With PET-OMat-S (machine-learned potential), we obtain for tetragonal Nb2HfCN2 (I4/mmm, #139) a unit cell volume of 138.0 Å³ and a number of formula units Z of 2. With PBE+U, we obtain for tetragonal Ba2CrSn2O8 (P4bm, #100) a volume of the unit cell of 480.0 Å³, a number of atoms in the cell of 26 and a volume per atom of 18.46 Å³. Calculations on monoclinic Hg7Se2Te5 (Cm, #8) with Stillinger-Weber (force field) yield a conventional cell volume of 896.8 Å³ and a number of atoms in the cell of 28. With DFT (r2SCAN), we obtain for tetragonal ZrSiO4 (P4/nbm, #125) a unit cell volume of 117.0 Å³, a number of formula units Z of 2 and a volume per atom of 9.748 Å³.